formula  symmetry  functional  result
monoclinic NbWO₅  #10  r2SCAN+U  net moment 0.00 μB per atom
orthorhombic Sr₂CeS₄  #55  HSE06  theoretical band gap 2.28 eV